DFT results

compound; case; functional; remark; energy relative to the main interface site (in place of Si, in the interior of Si) [eV]; energy relative to the main interface site (in place of Si, in the seventh atomic layer of Si) [eV]; energy relative to the main interface site (in place of Si, in the third atomic layer of Si) [eV]; energy relative to the main interface site (in place of Si, in the second atomic layer of Si) [eV]; energy relative to the main interface site (in place of Si, in the first atomic layer of Si) [eV]; energy relative to the main interface site (in place of Ti, in the interior of Ti5Si3) [eV]
In_Si at the Ti5Si3(10-11)/Si(001) interface; 1.69×10¹⁴/cm²; r2SCAN; "another sort of site lies lower; the contact is strongly strained; an idealized interface; this method failed its lab check"; 1.38; 1.28; 0.00; 0.23; 0.45; 0.68